Simulation summary

formula, space group, functional, result
orthorhombic AlSr3Sb3, Cmce, r²SCAN+rVV10, phonon contribution to the entropy (T = 50 K) 49.0 J/(mol K); phonon contribution to the entropy (T = 100 K) 126.0 J/(mol K); phonon contribution to the entropy (T = 200 K) 229.6 J/(mol K); phonon contribution to the entropy (T = 298 K) 295.4 J/(mol K); phonon contribution to the entropy (T = 600 K) 415.1 J/(mol K); phonon contribution to the entropy (T = 1000 K) 503.3 J/(mol K)
CaLaB12, P4/mmm, r2SCAN meta-GGA, E_hull 1 meV/atom; cohesive energy per atom 6.29 eV per atom; total DOS at the Fermi energy 0.08 per eV per atom; bare Sommerfeld coefficient 2.5 mJ/(mol K²); theoretical density 3.60 g/cm3